| crystal | symmetry | system | functional | remark | result | experiment |
|---|---|---|---|---|---|---|
| film of carbon(0001) [P6₃/mmc] on CaGe₂O₅(101̄) [P1̄] | - | - | r²SCAN+rVV10 with HSE06 band edges | this method failed a lab check: a barrier's change between two metals on one substrate | φ_Bn 2.01 eV; φ_Bp 2.66 eV | - |
| VO(OH) | Pmn2₁, #31 | - | r2SCAN | - | theoretical density 4.25 g/cc; energy above the convex hull of competing phases -5 meV/atom; density of states at the Fermi level 0.33 per eV per atom | VO(OH) (montroseite, Pnma): density 4 g/cm³ |
| α-B₂O₃(101̄0) surface | P3₁21, #152 | top layer B, then O (out of BO₂) and O, from the bulk band edges | r2SCAN | - | surface ionisation energy 8.78 eV | - |
| TaNb2Mo2W6 | Cm | - | SevenNet-0 (machine-learned potential) | - | V/N 16.7 Å³ per atom | - |
| Zr2RuPtSb2 | I-42d | at 600 K | r2SCAN | - | frequency at which the normalised accumulated lattice thermal conductivity for 100 nm crystallites reaches 50% 71 cm⁻¹; frequency at which the normalised accumulated lattice thermal conductivity for 100 nm crystallites reaches 90% 166 cm⁻¹ | - |
| thallium cerium manganese selenide (Tl₃Ce₂MnSe₆) | C2/m, #12 | - | r²SCAN+rVV10 | - | electronic density of states N(E_F) with SO coupling 0.93 per eV per atom | - |
| thulium nickel germanide (Tm₆Ni₂Ge) | Immm, #71 | - | r2SCAN | - | V/N 22.9 Å³ per atom | - |
| zinc sulfide (110) with a lithium overlayer | - | - | r2SCAN | - | interfacial energy σ -3.45 J/m2 | - |